Simulation summary

With r2SCAN+rVV10, we obtain for GaI2 (digallium tetraiodide) [C2/m, no. 12] a calculated spin-orbit-corrected direct band-gap energy of 1.87 eV.
Calculations on NbSbO5 [C2/c, no. 15] with r2SCAN yield a calculated spin-orbit-corrected direct band-gap energy of 3.09 eV.
With r2SCAN+rVV10, we obtain for PbK2Br6 [P21/c, no. 14] a calculated spin-orbit-corrected direct band-gap energy of 1.08 eV.
Calculations on Rb3BaBi(P2O7)2 [P21] with r2SCAN yield a calculated spin-orbit-corrected direct band-gap energy of 4.26 eV.